- Al$_{0.3125}$Ga$_{0.6875}$N/GaN on GaN(10$\bar{1}$0): HSE06 + SOC electron barrier from the first layer into the second -0.300 eV, calculated first layer's gap 3.69 eV, calculated second layer's gap 3.22 eV
- GaAs$_{0.375}$Sb$_{0.625}$/In$_{0.75}$Ga$_{0.25}$As on InP$_{0.875}$Sb$_{0.125}$(001): HSE06 + SOC electron barrier from the first layer into the second -0.574 eV, hole barrier from the first layer into the second 0.438 eV, calculated first layer's gap 0.562 eV, calculated second layer's gap 0.426 eV